Computed values

DFT-r2SCAN gives Co2IrGa (F-43m) a magnetisation of 0.90 T.
r²SCAN+U predicts that Mn2NbV3O12 (C2/m) has a magnetisation of 0.55 T.
DFT-r2SCAN predicts that Cu12Sb4S13 tetrahedrite has a magnetisation of 0.042 T and a spin polarisation at Fermi level of -65 %.
DFT-r2SCAN gives YTiSn (P4/nmm) a magnetisation of 0.095 T and a spin polarisation at Fermi level of -26 %.
DFT-r2SCAN predicts that La2MnSi (Amm2) has a magnetisation of 0.32 T and a spin polarisation at Fermi level of -58 %.
r²SCAN+rVV10 gives Cs2Cu2VTe4 (C222) a magnetisation of 0.041 T and a spin polarisation at Fermi level of 100 %.
DFT-r2SCAN gives V2CuSb3 (P-4m2) a magnetisation of 0.22 T and a spin polarisation at Fermi level of -56 %.
DFT-r2SCAN predicts that CrRuAs2 (Pmn21) has a magnetisation of 0.51 T and a spin polarisation at Fermi level of -15 %.